[r2SCAN+U] Zn2VO(PO4)2 [I4cm]: vibrational contribution to the free energy at 50 K = 86 meV/atom, vibrational contribution to the free energy at 100 K = 84 meV/atom, vibrational contribution to the free energy at 200 K = 75 meV/atom, vibrational contribution to the free energy at 298 K = 59 meV/atom, vibrational contribution to the free energy at 600 K = -22 meV/atom, vibrational contribution to the free energy at 1000 K = -182 meV/atom
[DFT-r2SCAN] Ca₃InP₃ [Pnma, #62]: vibrational contribution to the free energy at 50 K = 35 meV/atom, vibrational contribution to the free energy at 100 K = 32 meV/atom, vibrational contribution to the free energy at 200 K = 15 meV/atom, vibrational contribution to the free energy at 298 K = -12 meV/atom, vibrational contribution to the free energy at 600 K = -137 meV/atom, vibrational contribution to the free energy at 1000 K = -362 meV/atom
[DFT-r2SCAN] MgCr5S8 [I-4m2]: vibrational contribution to the free energy at 50 K = 46 meV/atom, vibrational contribution to the free energy at 100 K = 45 meV/atom, vibrational contribution to the free energy at 200 K = 34 meV/atom, vibrational contribution to the free energy at 298 K = 13 meV/atom, vibrational contribution to the free energy at 600 K = -90 meV/atom, vibrational contribution to the free energy at 1000 K = -285 meV/atom
[DFT-r2SCAN] Ca₂MgO₃ [P3̄m1, #164]: vibrational contribution to the free energy at 50 K = 59 meV/atom, vibrational contribution to the free energy at 100 K = 58 meV/atom, vibrational contribution to the free energy at 200 K = 51 meV/atom, vibrational contribution to the free energy at 298 K = 36 meV/atom, vibrational contribution to the free energy at 600 K = -48 meV/atom, vibrational contribution to the free energy at 1000 K = -216 meV/atom
[r2SCAN+rVV10] Sr₃AlSb₃ [Cmce, #64]: vibrational contribution to the free energy at 50 K = 22 meV/atom, vibrational contribution to the free energy at 100 K = 15 meV/atom, vibrational contribution to the free energy at 200 K = -12 meV/atom, vibrational contribution to the free energy at 298 K = -50 meV/atom, vibrational contribution to the free energy at 600 K = -212 meV/atom, vibrational contribution to the free energy at 1000 K = -486 meV/atom
[DFT-r2SCAN] CuAl₃Se₅ [P1, #1]: vibrational contribution to the free energy at 50 K = 36 meV/atom, vibrational contribution to the free energy at 100 K = 33 meV/atom, vibrational contribution to the free energy at 200 K = 14 meV/atom, vibrational contribution to the free energy at 298 K = -14 meV/atom, vibrational contribution to the free energy at 600 K = -143 meV/atom, vibrational contribution to the free energy at 1000 K = -373 meV/atom
[r2SCAN+U] Ga₂AlCrO₆ [R3, #146]: vibrational contribution to the free energy at 50 K = 79 meV/atom, vibrational contribution to the free energy at 100 K = 78 meV/atom, vibrational contribution to the free energy at 200 K = 73 meV/atom, vibrational contribution to the free energy at 298 K = 62 meV/atom, vibrational contribution to the free energy at 600 K = -6 meV/atom, vibrational contribution to the free energy at 1000 K = -151 meV/atom
[DFT-r2SCAN] α-magnesium pyrovanadate [P2₁/c, #14]: vibrational contribution to the free energy at 50 K = 79 meV/atom, vibrational contribution to the free energy at 100 K = 78 meV/atom, vibrational contribution to the free energy at 200 K = 71 meV/atom, vibrational contribution to the free energy at 298 K = 57 meV/atom, vibrational contribution to the free energy at 600 K = -18 meV/atom, vibrational contribution to the free energy at 1000 K = -171 meV/atom
[r2SCAN+rVV10] silver gallium telluride [I4̄2d, #122]: vibrational contribution to the free energy at 50 K = 20 meV/atom, vibrational contribution to the free energy at 100 K = 12 meV/atom, vibrational contribution to the free energy at 200 K = -17 meV/atom, vibrational contribution to the free energy at 298 K = -58 meV/atom, vibrational contribution to the free energy at 600 K = -227 meV/atom, vibrational contribution to the free energy at 1000 K = -510 meV/atom
[r2SCAN+rVV10] Ga4TeSe3 [P63mc]: vibrational contribution to the free energy at 50 K = 28 meV/atom, vibrational contribution to the free energy at 100 K = 23 meV/atom, vibrational contribution to the free energy at 200 K = 0.0 meV/atom, vibrational contribution to the free energy at 298 K = -33 meV/atom, vibrational contribution to the free energy at 600 K = -178 meV/atom, vibrational contribution to the free energy at 1000 K = -430 meV/atom
[DFT-r2SCAN] A15 trivanadium silicide [Pm3̄n, #223]: vibrational contribution to the free energy at 50 K = 44 meV/atom, vibrational contribution to the free energy at 100 K = 42 meV/atom, vibrational contribution to the free energy at 200 K = 31 meV/atom, vibrational contribution to the free energy at 298 K = 10 meV/atom, vibrational contribution to the free energy at 600 K = -95 meV/atom, vibrational contribution to the free energy at 1000 K = -292 meV/atom
[DFT-r2SCAN] Li₆Sr₃Ta₂O₁₁ [Pmma, #51]: vibrational contribution to the free energy at 50 K = 65 meV/atom, vibrational contribution to the free energy at 100 K = 64 meV/atom, vibrational contribution to the free energy at 200 K = 56 meV/atom, vibrational contribution to the free energy at 298 K = 40 meV/atom, vibrational contribution to the free energy at 600 K = -46 meV/atom, vibrational contribution to the free energy at 1000 K = -214 meV/atom